Calculated properties

Compound	Space group	Functional	Result	expt.
ScMgNiPt	F-43m	r2SCAN	shear modulus 34.0 GPa; Young's modulus E 93.4 GPa; Poisson ratio (ν) 0.38; calculated density 8.54 g/cm³; bulk modulus of elasticity 125 GPa; universal elastic anisotropy (AU) 3.6	-
Ca₄Ni₃Cu intermetallic	#25	r2SCAN	shear modulus 22.6 GPa; Young's modulus E 58.0 GPa; Poisson ratio (ν) 0.28; calculated density 3.74 g/cm³; bulk modulus of elasticity 44.3 GPa; universal elastic anisotropy (AU) 0.41	-
La3Mo2O10	P1	r2SCAN+U	shear modulus 48.3 GPa; Young's modulus E 124 GPa; Poisson ratio (ν) 0.29; calculated density 5.92 g/cm³; bulk modulus of elasticity 92.8 GPa; universal elastic anisotropy (AU) 0.55	-
Cu2Al2Se3S	C2	r2SCAN	shear modulus 33.1 GPa; Young's modulus E 86.6 GPa; Poisson ratio (ν) 0.31; calculated density 4.50 g/cm³; bulk modulus of elasticity 75.6 GPa; universal elastic anisotropy (AU) 0.77	-
Ti10Si3B17	Cmcm	PBEsol	shear modulus 225 GPa; Young's modulus E 512 GPa	-
CdMg₄NiO₇Zn	#160	r2SCAN+U	shear modulus 98 GPa; Young's modulus E 248 GPa	-
K2PaF7	C2/c	r2SCAN	shear modulus 14.4 GPa; Young's modulus E 38.5 GPa; Poisson ratio (ν) 0.34; calculated density 4.81 g/cm³; bulk modulus of elasticity 38.1 GPa; universal elastic anisotropy (AU) 3.6	-
Al₆Ba₃La₆O₃₅Re₄Sr₆	#12	r2SCAN	shear modulus 91 GPa; Young's modulus E 230 GPa	-
Fe₅O₂₄P₆Sn	#146	r2SCAN+U	shear modulus 46.5 GPa; Young's modulus E 126 GPa; Poisson ratio (ν) 0.36; calculated density 3.66 g/cm³; bulk modulus of elasticity 146 GPa; universal elastic anisotropy (AU) 0.64	-
calcium rhodium iridium silicide (Ca₂Rh₃IrSi₄)	#115	r2SCAN	shear modulus 48.5 GPa; Young's modulus E 131 GPa; Poisson ratio (ν) 0.35; calculated density 6.92 g/cm³; bulk modulus of elasticity 146 GPa; universal elastic anisotropy (AU) 0.24	-
lutetium osmium boride (Lu₂OsB₆)	#55	r2SCAN	shear modulus 212 GPa; Young's modulus E 485 GPa; Poisson ratio (ν) 0.15; calculated density 11 g/cm³; bulk modulus of elasticity 229 GPa; universal elastic anisotropy (AU) 0.03	-
calcium iron phosphide (Ca₂Fe₆P₅)	#139	r2SCAN	shear modulus 37.8 GPa; Young's modulus E 95.2 GPa; Poisson ratio (ν) 0.26; calculated density 4.74 g/cm³; bulk modulus of elasticity 60.3 GPa; universal elastic anisotropy (AU) 0.91	-
Ca3Al2N4	P212121	r2SCAN	shear modulus 75.9 GPa; Young's modulus E 187 GPa; Poisson ratio (ν) 0.23; calculated density 3.12 g/cm³; bulk modulus of elasticity 117 GPa; universal elastic anisotropy (AU) 0.15	Ca3Al2N4 (monoclinic, first polymorph): density = 3.097 g/cm³ (single crystal, calculated from X-ray cell)
As₄CdIn₄Se	#160	r2SCAN	shear modulus 26 GPa; Young's modulus E 67 GPa	-
RbSn intermetallic	#142	r2SCAN	shear modulus 8.0 GPa; Young's modulus E 19.9 GPa; Poisson ratio (ν) 0.25; calculated density 4.00 g/cm³; bulk modulus of elasticity 13.1 GPa; universal elastic anisotropy (AU) 0.13	-
Ti5Ta2Nb2	P-1	r2SCAN	shear modulus 34.8 GPa; Young's modulus E 96.1 GPa; Poisson ratio (ν) 0.38; calculated density 8.25 g/cm³; bulk modulus of elasticity 134 GPa; universal elastic anisotropy (AU) 0.43	-
ZnGa₄Al₇ intermetallic	#164	r2SCAN	shear modulus 19.1 GPa; Young's modulus E 53.0 GPa; Poisson ratio (ν) 0.39; calculated density 4.56 g/cm³; bulk modulus of elasticity 79.6 GPa; universal elastic anisotropy (AU) 0.20	-
Ti₄IrCu intermetallic	#123	r2SCAN	shear modulus 76.9 GPa; Young's modulus E 198 GPa; Poisson ratio (ν) 0.29; calculated density 8.07 g/cm³; bulk modulus of elasticity 157 GPa; universal elastic anisotropy (AU) 0.59	-
Na₂S₃Si	#36	r2SCAN	shear modulus 13 GPa; Young's modulus E 34 GPa	-
cobalt nickel aluminum silicide (Co₃Ni₄Al₄Si₁₄)	#166	r2SCAN	shear modulus 55 GPa; Young's modulus E 147 GPa	-
Ti₅ZnAl₂ intermetallic	#139	r2SCAN	shear modulus 56.9 GPa; Young's modulus E 141 GPa; Poisson ratio (ν) 0.24; calculated density 4.63 g/cm³; bulk modulus of elasticity 87.3 GPa; universal elastic anisotropy (AU) 2.7	-
Y2Rh6C	Fm-3m	r2SCAN	shear modulus 86.2 GPa; Young's modulus E 225 GPa; Poisson ratio (ν) 0.31; calculated density 9.95 g/cm³; bulk modulus of elasticity 192 GPa; universal elastic anisotropy (AU) 0.20	-
calcium platinum silicide (Ca₂PtSi₃)	#191	r2SCAN	shear modulus 54.5 GPa; Young's modulus E 134 GPa; Poisson ratio (ν) 0.23; calculated density 4.83 g/cm³; bulk modulus of elasticity 73.3 GPa; universal elastic anisotropy (AU) 0.85	-
calcium palladium hydride (Ca₂Pd₆H)	#225	r2SCAN	shear modulus 41 GPa; Young's modulus E 110 GPa	-